Calculated properties

Hf$_{6}$NS (P$\bar{3}$1c, trigonal)
functional: r²SCAN
unit-cell parameter a: 5.706 Å
c-axis length: 10.81 Å

AsAuSn (C2, monoclinic), (100) facet, terminated by As over Sn
functional: r²SCAN+rVV10
surface energy per unit area: 0.66 J/m^2

β-pearl ash, conduction-band electrons
functional: HSE06 with spin–orbit coupling
600 K Seebeck coefficient when doped to 1e+18 carriers per cubic centimeter: -516 μV K⁻¹
600 K Seebeck coefficient when doped to 1e+19 carriers per cubic centimeter: -320 μV K⁻¹
600 K Seebeck coefficient when doped to 1e+20 carriers per cubic centimeter: -140 μV K⁻¹

Cs$_{2}$NiSb$_{2}$ (Cmcm, orthorhombic)
functional: r²SCAN+rVV10
average net Bader charge per Cs atom: 0.70 e
average net Bader charge per Ni atom: -0.22 e
average net Bader charge per Sb atom: -0.59 e